## Ca4Au (Pm-3m)
DFT-PBEsol results
lowest optical phonon at the zone centre (negative if imaginary): 44.04 cm⁻¹

## B1 InP, (110)-plane biaxial strain: +0.5%
GFN1-xTB (tight binding) results
lowest optical phonon at the zone centre (negative if imaginary): 226.2 cm⁻¹

## BeZn4S5 (I-4m2), (001)-plane biaxial strain: +1.2%
PET-OMAD-S+D3(BJ) (machine-learned potential) results
lowest optical phonon at the zone centre (negative if imaginary): 71.25 cm⁻¹

## WPt5 (P-62m), [1-100] axis strained by +3%, remaining dimensions unchanged
SevenNet-0 (machine-learned potential) results
lowest optical phonon at the zone centre (negative if imaginary): 53.06 cm⁻¹

## NaRhS2 (P-3m1)
DFT (LDA) results
lowest optical phonon at the zone centre (negative if imaginary): 132.3 cm⁻¹

## VPt3 (Pm-3m)
hybrid DFT (HSE06) results
lowest optical phonon at the zone centre (negative if imaginary): 123.4 cm⁻¹

## BaAuZnIn (R3m)
DFT (r2SCAN) results
lowest optical phonon at the zone centre (negative if imaginary): 60.67 cm⁻¹

## K2PtSe2 (Cmc2_1)
SevenNet-0 (machine-learned potential) results
lowest optical phonon at the zone centre (negative if imaginary): 21.27 cm⁻¹

## thortveitite-type Sc2Ge2O7 (C2/m), +3% biaxial strain in the (100) plane
DFT (r2SCAN) results
lowest optical phonon at the zone centre (negative if imaginary): -62.40 cm⁻¹
mean electronic relative permittivity: 3.582
long-wavelength refractive index (mean over directions): 1.893
expt.: unstrained Sc2Ge2O7 (C2/m): refractive index 1.847

## La2Ni17 (R-3m)
DFT-PBEsol results
lowest optical phonon at the zone centre (negative if imaginary): 80.93 cm⁻¹

## GdAlO3 (R-3c)
hybrid DFT (HSE06) results
lowest optical phonon at the zone centre (negative if imaginary): 30.71 cm⁻¹

## Nb5Fe (P4/mmm), (001)-plane biaxial strain: +0.8%
MACE-MPA-0 (machine-learned potential) results
lowest optical phonon at the zone centre (negative if imaginary): 63.32 cm⁻¹

## Nb2Ru (P-3m1)
optB88-vdW results
lowest optical phonon at the zone centre (negative if imaginary): 151.7 cm⁻¹

## Cu2InAlOSe3 (P1)
DFT (r2SCAN) results
lowest optical phonon at the zone centre (negative if imaginary): 47.63 cm⁻¹

## Na2LiAs (P6_3/mmc)
DFT-PBEsol results
lowest optical phonon at the zone centre (negative if imaginary): 70.81 cm⁻¹
mean lattice thermal conductivity at 300 K: 2.304 W/(m K)
lattice thermal conductivity across the c axis at 300 K: 2.425 W/(m K)
lattice thermal conductivity along the c axis at 300 K: 2.064 W/(m K)
mean lattice thermal conductivity at 300 K with a single isotope of each element: 2.314 W/(m K)

## LaCuTe2 (Pmma)
MACE-MPA-0 (machine-learned potential) results
lowest optical phonon at the zone centre (negative if imaginary): -41.46 cm⁻¹